Computed values

At the HSE06+D3 level, Ni(NH3)2I2 (diamminenickel(II) iodide) (Imm2) shows a magnetic moment of 0.00 μB/formula unit. According to r2SCAN, K2NiF4-type Sr2MnO4 has a magnetic moment of 0.00 μB/formula unit. At the r2SCAN level, Na5Pr4Ge4O16F (I-4) (remark: 4f moments left out) shows a magnetic moment of 0.00 μB/formula unit. At the r2SCAN+rVV10 level, naphthalene (C10H8) shows a magnetic moment of 0.00 μB/formula unit. According to WC, WCo (Pm-3m) has a magnetic moment of 0.00 μB/formula unit. At the r2SCAN level, AgInSnSeS3 (Ima2) shows a magnetic moment of 0.00 μB/formula unit. At the r2SCAN level, Th2TcAuSnTe (R3m) shows a magnetic moment of 0.00 μB/formula unit. According to PBEsol, K4IrS4 (C2/m) (remark: not the ground state) has a magnetic moment of 3.00 μB/formula unit. According to r2SCAN, HfZr2Fe9 (R-3m) has a magnetic moment of 18.02 μB/formula unit. At the r2SCAN level, Ba4Fe4O11 (C2/m) shows a magnetic moment of 0.00 μB/formula unit. According to rev-vdW-DF2, FeAl (iron monoaluminide) (Pm-3m) has a magnetic moment of 0.67 μB/formula unit. At the r2SCAN level, SrBiPtO6 (P312) shows a magnetic moment of 1.00 μB/formula unit. At the r2SCAN level, YPO4 (yttrium phosphate) (P21/c) shows a magnetic moment of 0.00 μB/formula unit. According to r2SCAN, YFe2RuB2 (R-3m) has a magnetic moment of 4.03 μB/formula unit. At the r2SCAN level, Zr3TiO6 (R3) shows a magnetic moment of 0.00 μB/formula unit. At the r2SCAN level, LuMg2TaN4 (C2) shows a magnetic moment of 0.00 μB/formula unit. At the r2SCAN+rVV10 level, Be4PoSe3 (Pmm2) shows a magnetic moment of 0.00 μB/formula unit. At the r2SCANh level, PdGe11O24 (C2) shows a magnetic moment of 0.00 μB/formula unit. According to r2SCAN+rVV10, BiTe2Br4 (P-1) has a magnetic moment of 0.00 μB/formula unit. According to r2SCAN+U, K2LiV3O9 (Pna21) has a magnetic moment of 0.00 μB/formula unit. At the r2SCANh level, CsK2Na2Lu5O10 (R-3m) shows a magnetic moment of 0.00 μB/formula unit. According to r2SCAN, Mg4MnSe5 (C2/m) has a magnetic moment of 0.00 μB/formula unit. According to r2SCAN+rVV10, Sn5Sb2Te6Se2 (P-3m1) has a magnetic moment of 0.00 μB/formula unit. According to PBEsol, IrCo4Ni3 (C2/m) (remark: another spin order may be lower) has a magnetic moment of 8.72 μB/formula unit.